formula & case & method & remark & result \\
\hline
m-hafnium oxide & La_Hf–H_i center & HSE06 & - & net spin moment (charge +1) 1 μB; net spin moment (charge 0) 0 μB; net spin moment (charge -2) 0 μB \\
aluminum nitride (AlN) & C_N–V_Al center & HSE06 & C_N–v_Al(+4) can rearrange into a lower defect; C_N–v_Al(+4) may not be converged; C_N–v_Al can rearrange into a lower defect & net spin moment (charge +4) 0 μB \\